DFT results

According to r2SCAN+U, BaCu$_{2}$(PO$_{4}$)$_{2}$ [P-1] has an average volume per atom of 12 Å^3/atom.